Simulation summary

Crystal & Space group & Case & Method & Result \\
\hline
GaAlSb$_2$ & R3m & - & DFT-r2SCAN & temperature coefficient of the conduction band edge at room temperature (fixed lattice) -0.11 meV/K; CBM ZPR (fixed lattice) -10 meV; conduction band edge shift at room temperature (fixed lattice) -37 meV \\
Ca$_6$PdAu$_5$ & C2/m & Ba-for-Ca substitution (next to 6 Au and 2 Pd), 1/18 substitution & DFT-PBEsol & DOS within ~0.4 eV of E$_F$ 0.554 states/eV per atom \\